Simulation summary

Q: What does r2SCAN give for Ni2InS3 (space group P-3m1)?
A: The Drude plasma frequency is 1.62 eV, the r.m.s. Fermi speed is 2.79 ×10⁵ m/s, the ρ0 × λ is 57.0 ×10⁻¹⁶ Ω m², the minimum plasma frequency is 1.56 eV, the largest principal plasma frequency is 1.72 eV and the ρλ product along the best axis is 55.5 ×10⁻¹⁶ Ω m².

Task: estimate the r2SCAN result for MgAu3Al (space group Pmmm).
Answer: Drude plasma frequency 7.15 eV, r.m.s. Fermi speed 11.3 ×10⁵ m/s, ρ0 × λ 11.3 ×10⁻¹⁶ Ω m², minimum plasma frequency 6.73 eV, largest principal plasma frequency 7.68 eV and ρλ product along the best axis 10.3 ×10⁻¹⁶ Ω m²

Task: estimate the r2SCAN result for Ba2Zn3Al5 (space group P-4m2).
Answer: Drude plasma frequency 4.44 eV, r.m.s. Fermi speed 6.50 ×10⁵ m/s, ρ0 × λ 17.1 ×10⁻¹⁶ Ω m², minimum plasma frequency 3.66 eV, largest principal plasma frequency 4.78 eV and ρλ product along the best axis 14.5 ×10⁻¹⁶ Ω m²

Task: estimate the r2SCAN result for Ag4Au7Ga (space group P-1).
Answer: Drude plasma frequency 5.93 eV, r.m.s. Fermi speed 10.0 ×10⁵ m/s, ρ0 × λ 14.5 ×10⁻¹⁶ Ω m², minimum plasma frequency 4.91 eV, largest principal plasma frequency 6.66 eV and ρλ product along the best axis 12.0 ×10⁻¹⁶ Ω m²